NiCu2Zn3 (P4/mmm) | DFT-HSE06 | unit cell volume (6 atoms) 75.91 Å³ | volume per atom 12.65 Å³
Ni2 W1 (Immm) | DFT-r2SCAN | unit cell volume 72.66 Å³ | number of atoms in the cell 6
Co6 O8 Sn1 (I4/mmm) | PBE+U | unit cell volume 414.0 Å³ | number of atoms in the cell 30 | volume per atom 13.80 Å³
KS (Immm) | SCAN+rVV10 | unit cell volume (8 atoms) 254.4 Å³
Lu2Fe2Ga11 (P4/mmm) | DFT-r2SCAN | unit cell volume 250.1 Å³ | number of formula units Z 1
Ba1 O8 Pb2 Ta2 (R3m) | SevenNet-l3i5+D3(BJ) (machine-learned potential) | unit cell volume (hexagonal axes, Z = 3) 669.8 Å³
Ge1 O6 Si1 Zr1 (P2) | MACE-MPA-0 (machine-learned potential) | unit cell volume 168.0 Å³ | number of formula units Z 1 | volume per atom 18.67 Å³
Cd1 Hf1 P2 (P3m1) | r²SCANh | unit cell volume 87.00 Å³ | number of formula units Z 1
Se1 Ta2 (P4/nmm) | MACE-MPA-0 (machine-learned potential) | unit cell volume 127.7 Å³ | number of atoms in the cell 6
Co1 Ge1 Pt5 Si2 (Pm) | MACE-MPA-0 (machine-learned potential) | unit cell volume 130.9 Å³ | number of formula units Z 1 | volume per atom 14.54 Å³
Mo1 Nb2 Ru3 (P4/mmm) | HSEsol | unit cell volume 89.26 Å³ | number of formula units Z 1
Ge2 O6 Si1 (Pnma) | r²SCAN+rVV10 | unit cell volume (Z = 4) 340.2 Å³